cesium titanium fluoride (Cs<sub>2</sub>TiF<sub>6</sub>) (P-3m1); DFT-LDA; conventional cell volume: 149.2 Å³; number of formula units Z: 1; volume per atom: 16.57 Å³
strontium gallium oxide (Sr<sub>3</sub>GaO) (Pm-3m); SevenNet-l3i5 (machine-learned potential); conventional cell volume (Z = 1): 137.9 Å³; volume per atom: 27.58 Å³
NbOI<sub>3</sub> (C2/m); vdW-DF3-opt2; conventional cell volume (Z = 4): 615.4 Å³; volume per atom: 30.77 Å³
ordered Mg<sub>0.25</sub>Zn<sub>0.75</sub>O (Cm); r²SCAN; conventional cell volume: 379.3 Å³; number of atoms in the cell: 32
Mg-La-Co-Al compound MgLaCoAl<sub>2</sub> (P4/mmm); r²SCAN; conventional cell volume: 99.59 Å³; number of atoms in the cell: 5; volume per atom: 19.92 Å³
BaSrHf2O6 (No. 44); GGA-PBEsol; conventional cell volume: 277.1 Å³; number of formula units Z: 2
beryllium indium gallium fluoride (BeInGaF<sub>4</sub>) (Pnma); r²SCAN; conventional cell volume: 462.0 Å³; number of formula units Z: 4
Ta-Ru-Co compound TaRuCo<sub>2</sub> (P4/mmm); optB88-vdW; conventional cell volume: 51.79 Å³; number of atoms in the cell: 4
barium strontium tin sulfide (BaSr<sub>3</sub>Sn<sub>2</sub>S<sub>8</sub>) (C2); GGA-PBEsol; conventional cell volume: 767.2 Å³; number of formula units Z: 2
WTiSi2 (P-6m2); GGA-PBE; conventional cell volume: 59.97 Å³; number of atoms in the cell: 4; volume per atom: 14.99 Å³
Co-Cu-In compound CoCu<sub>2</sub>In (P4/mmm); GGA-PBE; conventional cell volume: 54.84 Å³; number of formula units Z: 1
CaScPt2 (P4/mmm); r²SCAN; conventional cell volume: 77.24 Å³; number of formula units Z: 1